First-principles data

crystal & space group & case & method & remark & result \\
\hline
Ga$_{2}$Ni$_{2}$Ca$_{3}$ & #57 & - & DFT (r2SCAN) & - & N(E$_{F}$) 0.53 per eV per atom \\
CuPd$_{2}$Pt (001) surface & #63 & 7.6-Å-thick slab & DFT (PBEsol) & doubtful & D(E) averaged from about 0.2 eV below to about 0.2 eV above E$_{F}$ 1.461 states/eV per atom \\
Fm-3m ScSb(100) on P4/nmm LaCuOSe(102) & - & - & r2SCAN+rVV10 with HSE06 band edges & this method failed a lab check: a barrier's change between two metals on one substrate & φ$_{Bn}$ 1.63 eV; φ$_{Bp}$ 1.00 eV \\
RbYVBr6 & P-31c & - & r2SCAN+U+rVV10 & - & magnetic moment per atom 0.33 Bohr magnetons per atom \\
In4AlN3Sb2 & Imm2 & - & PET-OMat-S (machine-learned potential) & - & heat of formation -0.01 eV/atom \\
ZnCd$_{2}$MgSe$_{4}$ & #160 & - & HSE03 & - & lowest optical phonon frequency at Γ (imaginary shown as negative) 30.57 cm-1 \\
Ni(111) [Fm$\bar{3}$m] with a MgO(100) [Fm$\bar{3}$m] overlayer & - & - & r2SCAN+rVV10 & this method missed its lab check & film material's bulk k-value (static, out-of-plane) 9.38; electronic contribution to the film material's bulk dielectric constant along the normal 3.01 \\
WNi6Sb & Pmm2 & - & DFT (r2SCAN) & - & σ$_{abs}$/V for a small spherical nanoparticle in water at λ = 400–700 nm 11 μm²/μm³; σ$_{abs}$/V for a small spherical nanoparticle in water at λ = 700–1350 nm 3.6 μm²/μm³ \\